First-principles data

[the Boltzmann equation for a metal (on r2SCAN's electron-phonon coupling, with PBEsol's spin-orbit correction)] TaNbC2 [P63/mmc], spin-orbit: if heavy: ρ_ph(300 K) = 39.99 micro-ohm cm, lowest principal value of ρ_e-ph at 300 K from r2SCAN with any correction for spin-orbit interaction = 35.84 micro-ohm cm, resistivity anisotropy ρ_max/ρ_min (r2SCAN, with any spin-orbit correction) = 1.18, electron MFP at 300 K (r²SCAN, incl. SOC correction if any) = 8.3 nm, τ_Drude (300 K, r2SCAN, SOC-corrected where applicable) = 16.5 fs, line resistivity at 8 nm linewidth and 300 K (square cross-section, r2SCAN with any spin-orbit coupling correction) = 65.5 micro-ohm cm
[phonons alone in r2SCAN, at 300 K] LiNi2Si [Fm-3m], spin-orbit: if heavy: ρ_ph(300 K) = 6.22 micro-ohm cm, electron MFP at 300 K (r²SCAN, incl. SOC correction if any) = 13.9 nm